formula	space group	functional	result
Pd₂EuSi₂	I4/mmm	r2SCAN	shear modulus of elasticity 50.7 GPa; Young's modulus E 133 GPa; Poisson ratio 0.31; ρ 7.86 g/cm³; inverse volume compressibility 115 GPa; AU 0.33
Al₂PbS₄	Cccm	r2SCAN+rVV10	shear modulus of elasticity 26 GPa; Young's modulus E 65 GPa
ReNa₄N₃	Cc	r2SCAN	shear modulus of elasticity 18.9 GPa; Young's modulus E 49.7 GPa; Poisson ratio 0.32; ρ 4.07 g/cm³; inverse volume compressibility 44.5 GPa; AU 0.59
Al₉Ga₆RhSc₁₆	Fm3̄m	r2SCAN	shear modulus of elasticity 39 GPa; Young's modulus E 102 GPa